DFT results

MgBeMo3O8 (P3m1) by DFT-HSE06 -> volume of the unit cell 132.6 Å³, number of atoms in the cell 13, volume per atom 10.20 Å³
Ca3PdBr4 (P-3m1) by r²SCAN+rVV10 -> cell volume 241.1 Å³, number of atoms in the cell 8, volume per atom 30.14 Å³
Mn3CoGe (P213) by DFT-r2SCAN -> unit-cell volume (20 atoms) 268.6 Å³, volume per atom 13.43 Å³
Pb5Ta4O15 (C2) by DFT-HSE06 -> cell volume V 669.1 Å³, number of formula units Z 2
FeIrAl2 (Fm-3m) by DFT-r2SCAN -> unit cell volume (16 atoms) 203.4 Å³, volume per atom 12.71 Å³
ScGa2AlO6 (R3) by MACE-MPA-0+D3(BJ) (machine-learned potential) -> unit cell volume (hexagonal axes) 298.7 Å³, number of atoms in the cell 30, volume per atom 9.958 Å³
Co2RhAl (P4/mmm) by DFT-HSE06 -> volume of the conventional unit cell (4 atoms) 51.84 Å³
Al3PAs2 (Imm2) by GFN1-xTB (tight binding) -> volume of the conventional unit cell (12 atoms) 258.0 Å³
CdSbS2Br (C2/m) by vdW-DF -> unit cell volume (20 atoms) 539.9 Å³
LiNaO2 (P4/mmm) by MACE-MPA-0 (machine-learned potential) -> volume of the conventional unit cell 45.10 Å³, number of formula units Z 1, volume per atom 11.27 Å³
Na2Bi2S3Te (Cm) by DFT-PBE -> conventional cell volume 426.5 Å³, number of formula units Z 2
Li2Sn2Se3 (C2/m) by DFT (LDA) -> conventional cell volume (Z = 2) 312.7 Å³
Hg3S2Se (Imm2) by r²SCAN+D3(BJ) -> cell volume V 320.7 Å³, number of atoms in the cell 12, volume per atom 26.73 Å³
Pb5STe4 (C2/m) by MACE-MPA-0 (machine-learned potential) -> cell volume 674.4 Å³, number of formula units Z 2
Sr5La6Ta4O24 (C2/c) by DFT-r2SCAN -> unit cell volume (156 atoms) 2246 Å³, volume per atom 14.40 Å³
(C4H4N2)(I2) (C2/m) by r²SCAN+D4 -> unit cell volume (Z = 2) 410.9 Å³